DFT results

formula & space group & case & theory & volume change on inserting one Al atom [Å³] & total magnetic moment of the cell with one extra Al atom relative to the pristine cell [μ_B] \\
\hline
InMg2SbN4 & #31 & interstitial Al & r2SCAN & 20.9 & 0.00 \\